DFT results

- Sr4Ru2CoNiSi4 [Fmm2]: r2SCAN+rVV10 density of states within about 0.4 eV of the Fermi energy 0.535 states/eV per atom
- CoRh4CuGa2 [P4/mmm]: DFT-r2SCAN Fermi-level density of states 0.46 per eV per atom